Computed values

MgHf2N3 [P-3m1] was studied in DFT (PBEsol), where its enthalpy of formation equals -1.66 eV atom⁻¹.
Within DFT (r2SCAN), LiLa2CuO4 [P4/mmm] is found to have an enthalpy of formation of -2.67 eV atom⁻¹.
La2CdMnO6 [P2_1/c] was studied in DFT (PBE), where its enthalpy of formation equals -2.47 eV atom⁻¹.
Bi2Hf5S13 [R-3m] was studied in r²SCAN+rVV10, where its enthalpy of formation equals -1.42 eV atom⁻¹.
Rb2Ni2Br3Cl3 [P6_3/mmc] was studied in r²SCAN+rVV10, where its enthalpy of formation equals -1.41 eV atom⁻¹.
Within DFT (r2SCAN), Pd2GaSb [Pmn21] is found to have an enthalpy of formation of -0.51 eV atom⁻¹.
Zr2Ni2Sn [P4/mbm] was studied in DFT (r2SCAN), where its enthalpy of formation equals -0.59 eV atom⁻¹.
calcium metatantalate [Immm] was studied in DFT (r2SCAN), where its enthalpy of formation equals -3.23 eV atom⁻¹.
AlGe2HTe [P3m1] was studied in r²SCAN+rVV10, where its enthalpy of formation equals -0.15 eV atom⁻¹.
Within DFT (PBE), Ta2Ru5SnB2 [P4/mbm] is found to have an enthalpy of formation of -0.44 eV atom⁻¹.
Ta3C2N [R-3m] was studied in DFT (PBE), where its enthalpy of formation equals -0.74 eV atom⁻¹.
Within DFT (PBE), YAuGe [P6_3mc] is found to have an enthalpy of formation of -0.85 eV atom⁻¹.